Calculated properties

Compound & Symmetry & Theory & Enthalpy of formation [eV/atom] \\
\hline
NdZn2Al2 & I4/mmm & r2SCAN & -0.51 \\
tetragonal Ba2ZrGe2O8 & P4bm & r2SCAN & -2.73 \\